r²SCAN predicts that Zr5C2N3 [R-3m, no. 166] has a unit cell volume (hexagonal axes) of 374.3 Å³ and a number of formula units Z of 3.

PET-OMAD-S (machine-learned potential) gives Ti2Ru [Cmcm, no. 63] a unit cell volume (12 atoms) of 177.3 Å³.

PET-OMAD-S (machine-learned potential) gives ScPO4 (scandium orthophosphate) [P2_1/c, no. 14] a unit cell volume of 111.0 Å³, a number of atoms in the cell of 12 and a volume per atom of 9.252 Å³.

r²SCAN gives Sr2SnSiGe [Pm, no. 6] a unit cell volume of 138.6 Å³ and a number of formula units Z of 1.

r²SCAN gives SrTiPt2Ga2 [Imm2, no. 44] a unit cell volume (Z = 2) of 235.0 Å³.

PBEsol predicts that Hf5W2 [R-3m, no. 166] has a unit cell volume (hexagonal axes, 21 atoms) of 406.7 Å³.

OFR2 predicts that Au2InSnSb2 [R3m] (remark: doubtful: it relaxed to a cell whose proportions differ from the given one's by over 8%) has a unit cell volume (hexagonal axes, Z = 3) of 454.7 Å³.

LDA predicts that half-Heusler ScPtSn has a unit cell volume (Z = 4) of 249.6 Å³ and a volume per atom of 20.80 Å³.

PBEsol predicts that hexagonal close-packed potassium metal (remark: doubtful) has a unit cell volume (2 atoms) of 142.0 Å³.

MACE-MPA-0 (machine-learned potential) gives Ta2Nb3 [Fmmm] a unit cell volume of 366.7 Å³ and a number of formula units Z of 4.

PBEsol+U predicts that ordered Hf0.5Ti0.5O2 [P2_1/c, no. 14] has a unit cell volume (12 atoms) of 137.1 Å³.

r²SCAN gives TiRh6Al [P4/mmm, no. 123] a unit cell volume of 110.5 Å³ and a number of atoms in the cell of 8.

LDA gives TaVW2S8 [Pmm2, no. 25] (remark: doubtful) a unit cell volume of 203.7 Å³ and a number of atoms in the cell of 12.

r²SCAN+rVV10 gives Sr4AsNTe [Cmcm, no. 63] a unit cell volume of 824.6 Å³, a number of formula units Z of 4 and a volume per atom of 29.45 Å³.

SevenNet-l3i5 (machine-learned potential) gives Au2GaAlO4 [P-3m1, no. 164] a unit cell volume of 96.29 Å³, a number of atoms in the cell of 8 and a volume per atom of 12.04 Å³.

PET-OMat-S (machine-learned potential) predicts that Zr2CrB2 [P4/mbm] (remark: not the ground state) has a unit cell volume (10 atoms) of 131.2 Å³.

PBE gives Li3SrInTe4 [P-43m, no. 215] a unit cell volume (Z = 1) of 310.4 Å³.

r²SCAN+rVV10 predicts that Nb3V2Ge3C [P6_3/mcm, no. 193] has a unit cell volume of 254.7 Å³ and a number of formula units Z of 2.

MACE-MPA-0 (machine-learned potential) predicts that K2SeBr6 (potassium hexabromoselenate) [Fm-3m, no. 225] has a unit cell volume of 1244 Å³ and a number of atoms in the cell of 36.

PET-MAD-S 1.6+D3(BJ) (machine-learned potential) gives NaCl-type calcium selenide a unit cell volume (8 atoms) of 205.8 Å³.

r²SCAN+D3(BJ) gives Ti3InN [Cmmm] a unit cell volume of 300.0 Å³ and a number of formula units Z of 4.

HSE06 predicts that Sr4Bi2S [I4/mmm, no. 139] has a unit cell volume of 530.4 Å³ and a number of atoms in the cell of 14.

PBE predicts that tetragonal rubidium superoxide [I4/mmm, no. 139] has a unit cell volume of 124.0 Å³ and a number of formula units Z of 2.

r²SCAN predicts that MgSiP2O8 [Amm2, no. 38] has a unit cell volume of 242.7 Å³, a number of atoms in the cell of 24 and a volume per atom of 10.11 Å³.